Computed values

According to r2SCAN+rVV10, BH3Se (Pmc21, No. 26) has an EFG Vzz (B) of -2.31 ×10²¹ V/m², a ηQ(B) of 0.66, a magnitude of e²qQ/h at the B site of 2.27 MHz, a B NQR frequency ν_NQR (highest line) of 1.22 MHz, an EFG Vzz (Se) of -27.5 ×10²¹ V/m² and a ηQ(Se) of 0.89.
According to r2SCAN+U+rVV10, MnTeCl6 (C2/m, No. 12) has an EFG Vzz (Mn) of -1.04 ×10²¹ V/m², a ηQ(Mn) of 0.13, a magnitude of e²qQ/h at the Mn site of 8.33 MHz, a Mn NQR frequency ν_NQR (highest line) of 2.49 MHz, an EFG Vzz (Te) of 1.32 ×10²¹ V/m² and a ηQ(Te) of 0.10.